Simulation summary

BaAs3 in C2/m / optB86b-vdW / total spin moment: 0.00 μB/formula unit
Ba2HfReN5 in P21/m, No. 11 / r²SCAN / total spin moment: 0.00 μB/formula unit
Na2UF6 in P21/c / r²SCAN+U (remark: the magnetic order is undecided) / total spin moment: 2.00 μB/formula unit
NbWV2O8 in P2/m / PBE (remark: another spin order may be lower) / total spin moment: 4.08 μB/formula unit
Sr2Cr2Ti4O13 in C2/m, No. 12 / r²SCAN / total spin moment: 0.00 μB/formula unit
MgPtGa in Pnma, No. 62 / r²SCAN / total spin moment: 0.00 μB/formula unit
Si2O3 in R-3, No. 148 / r²SCAN+rVV10 / total spin moment: 0.00 μB/formula unit
VCrSe4 in P2/m / r²SCAN+rVV10 (remark: doubtful: two programs disagree under rVV10; other calculations of this phase find no net moment) / total spin moment: 3.29 μB/formula unit